First-principles data

LiSrTa2O6(OH) in Ama2, holes
functional: r2SCAN + spin-orbit coupling
maximum S²σ/τ at 300 K: 16 ×10¹⁰ W/(m K² s)
maximum S²σ/τ at 600 K: 38 ×10¹⁰ W/(m K² s)
maximum S²σ/τ at 900 K: 49 ×10¹⁰ W/(m K² s)

HfAuIn in No. 216, electrons in the conduction band
functional: r2SCAN + spin-orbit coupling
remark: The undoped crystal's own electrons and holes change the coefficient by 10 μV/K or more up to 10¹⁹ per cm³ at 600 K and up to 10²⁰ at 900 K, and the second set's often at heavier doping and lower temperature too. Those values hang on the gap, and on giving electrons and holes the same relaxation time. HSE06 gives these bands a gap of 0.51 eV
maximum S²σ/τ at 300 K: 11 ×10¹⁰ W/(m K² s)
maximum S²σ/τ at 600 K: 29 ×10¹⁰ W/(m K² s)
maximum S²σ/τ at 900 K: 52 ×10¹⁰ W/(m K² s)

P in P-3m1, electrons
functional: r2SCAN + spin-orbit coupling
remark: The undoped crystal's own electrons and holes change the coefficient by 10 μV/K or more up to 10¹⁹ per cm³ at 600 K and up to 10²⁰ at 900 K, and the second set's often at heavier doping and lower temperature too. Those values hang on the gap, and on giving electrons and holes the same relaxation time. r2SCAN usually makes a gap too narrow. HSE06 gives these bands a gap of 0.81 eV
maximum S²σ/τ at 300 K: 24 ×10¹⁰ W/(m K² s)
maximum S²σ/τ at 600 K: 81 ×10¹⁰ W/(m K² s)
maximum S²σ/τ at 900 K: 150 ×10¹⁰ W/(m K² s)

YbZn2As2 in P-3m1, electrons
functional: HSE06 + spin-orbit coupling
maximum S²σ/τ at 300 K: 14 ×10¹⁰ W/(m K² s)
maximum S²σ/τ at 600 K: 45 ×10¹⁰ W/(m K² s)
maximum S²σ/τ at 900 K: 83 ×10¹⁰ W/(m K² s)

Er2O2(CN2) in P-3m1, electrons
functional: HSE06
maximum S²σ/τ at 300 K: 3.7 ×10¹⁰ W/(m K² s)
maximum S²σ/τ at 600 K: 10 ×10¹⁰ W/(m K² s)
maximum S²σ/τ at 900 K: 18 ×10¹⁰ W/(m K² s)

CuAlSeS in No. 9, p-type transport
functional: r2SCAN + spin-orbit coupling
maximum S²σ/τ at 300 K: 8.4 ×10¹⁰ W/(m K² s)
maximum S²σ/τ at 600 K: 28 ×10¹⁰ W/(m K² s)
maximum S²σ/τ at 900 K: 44 ×10¹⁰ W/(m K² s)

MgAl₂S₄ in No. 166, electrons in the conduction band
functional: HSE06 + spin-orbit coupling
maximum S²σ/τ at 300 K: 24 ×10¹⁰ W/(m K² s)
maximum S²σ/τ at 600 K: 66 ×10¹⁰ W/(m K² s)
maximum S²σ/τ at 900 K: 110 ×10¹⁰ W/(m K² s)

LaZn₂PN₄ in No. 121, p-type transport
functional: r2SCAN + spin-orbit coupling
maximum S²σ/τ at 300 K: 30 ×10¹⁰ W/(m K² s)
maximum S²σ/τ at 600 K: 66 ×10¹⁰ W/(m K² s)
maximum S²σ/τ at 900 K: 82 ×10¹⁰ W/(m K² s)